Calculations on rhombohedral Na4OsH6 (R-3c) with DFT-r2SCAN yield a distance to the next valence band of 0.00 eV.
With r2SCAN+rVV10, we obtain for tetragonal RbBa4Sb3O (I4/mcm) a distance to the next valence band of 0.00 eV.
With DFT-r2SCAN, we obtain for orthorhombic LaZn3P3 (Pnma) a distance to the next valence band of 0.00 eV.
With DFT-r2SCAN, we obtain for BaLu2PdO5 (P4/mbm) a distance to the next valence band of 0.00 eV.
Calculations on Ba2SnS4 (P21/c) with r2SCAN+rVV10 yield a distance to the next valence band of 0.00 eV.
Calculations on MgAu2(SO4)4 (Fdd2) with DFT-r2SCAN yield a distance to the next valence band of 0.00 eV.
With DFT-r2SCAN, we obtain for GaSiO3 (P-31m) a distance to the next valence band of 1.29 eV.
With DFT-r2SCAN, we obtain for triclinic Ba2(C3O3N3)(OCN) (P-1) a distance to the next valence band of 0.07 eV.